Computed values

According to r2SCAN, Ba8HfSn7O24 (R-3m) has a net magnetic moment of 0.0 μB per atom.
At the rev-vdW-DF2 level, Cs2BiGaBr6 (Fm-3m) shows a net magnetic moment of 0.0 μB per atom.
According to r2SCAN+rVV10, BaAu2O4 (I41/a) has a net magnetic moment of 0.0 μB per atom.
At the r2SCAN+rVV10 level, CrSCl (Imma) (remark: the magnetic order is undecided) shows a net magnetic moment of 0.0 μB per atom.
At the r2SCAN level, FePd2Be3 (P4/mmm) shows a net magnetic moment of 0.4 μB per atom.
At the r2SCAN+rVV10 level, Tl3SCl (Pnma) shows a net magnetic moment of 0.0 μB per atom.
At the r2SCAN+rVV10 level, ordered Na0.5Li0.5Cl (I41/amd) shows a net magnetic moment of 0.0 μB per atom.
According to PBE, LaNi2Al5 (Immm) has a net magnetic moment of 0.0 μB per atom.
At the PBE level, BiVO4 (R3) shows a net magnetic moment of 0.0 μB per atom.
According to PBE, Ti3O4 (I4/mmm) has a net magnetic moment of 0.0 μB per atom.
According to r2SCAN, SrCaNF (F-43m) has a net magnetic moment of 0.0 μB per atom.
At the r2SCAN+rVV10 level, Hg3B2F7 (R-3m) shows a net magnetic moment of 0.0 μB per atom.
According to rev-vdW-DF2, PbNbS2 (P63/mmc) has a net magnetic moment of 0.0 μB per atom.
According to r2SCAN, BaMg4Si3 (P4/mmm) has a net magnetic moment of 0.0 μB per atom.
According to r2SCAN+rVV10, PbN2S2 (P212121) has a net magnetic moment of 0.0 μB per atom.
According to r2SCAN+D4, BiClF8 (P2/c) has a net magnetic moment of 0.0 μB per atom.
At the r2SCAN level, Mg2RhP (Fm-3m) shows a net magnetic moment of 0.0 μB per atom.
At the r2SCAN level, ThAuSn (P-6m2) shows a net magnetic moment of 0.0 μB per atom.
According to r2SCAN, Nd2ZnO4 (I-4m2) (remark: 4f moments left out) has a net magnetic moment of 0.0 μB per atom.
At the r2SCAN+rVV10 level, Ba3GeO (Pm-3m) shows a net magnetic moment of 0.0 μB per atom.
At the PBE level, orthorhombic V2C shows a net magnetic moment of 0.0 μB per atom.
According to r2SCAN, Tl2Cu11Se7 (I4/mmm) has a net magnetic moment of 0.0 μB per atom.
At the r2SCAN+rVV10 level, BaThO3 (Imma) shows a net magnetic moment of 0.0 μB per atom.
At the r2SCAN level, YSnP2 (R-3m) shows a net magnetic moment of 0.0 μB per atom.